{"formula": "Sr4Ni", "sg": "#64", "xc": "r²SCAN+rVV10", "colour parameter L*": 83, "a* (CIELAB colour)": 0.00, "b* coordinate in CIELAB colour space": 0.00, "CIELAB chroma C*": 0.00}
{"formula": "Y2NiCu2", "sg": "#12", "xc": "r2SCAN", "colour parameter L*": 81, "a* (CIELAB colour)": 0.00, "b* coordinate in CIELAB colour space": 3, "CIELAB chroma C*": 3}
{"formula": "Sc2Ga2Sn", "sg": "#127", "xc": "r2SCAN", "colour parameter L*": 80, "a* (CIELAB colour)": -2, "b* coordinate in CIELAB colour space": 1, "CIELAB chroma C*": 2}
{"formula": "Ni2PtSi", "sg": "#69", "xc": "r2SCAN", "colour parameter L*": 82, "a* (CIELAB colour)": 0.00, "b* coordinate in CIELAB colour space": 5, "CIELAB chroma C*": 5}
{"formula": "TiNb3Mn4", "sg": "#123", "xc": "r2SCAN", "colour parameter L*": 84, "a* (CIELAB colour)": -1, "b* coordinate in CIELAB colour space": 0.00, "CIELAB chroma C*": 1}
{"formula": "CeFeSiN", "sg": "#129", "xc": "r2SCAN", "colour parameter L*": 71, "a* (CIELAB colour)": 3, "b* coordinate in CIELAB colour space": 4, "CIELAB chroma C*": 5}
{"formula": "NbCoIr", "sg": "#194", "xc": "r2SCAN", "colour parameter L*": 80, "a* (CIELAB colour)": 2, "b* coordinate in CIELAB colour space": 0.00, "CIELAB chroma C*": 2}
{"formula": "Ni2IrSe6", "sg": "C2/m", "xc": "r²SCAN+rVV10", "colour parameter L*": 80, "a* (CIELAB colour)": 0.00, "b* coordinate in CIELAB colour space": 8, "CIELAB chroma C*": 8}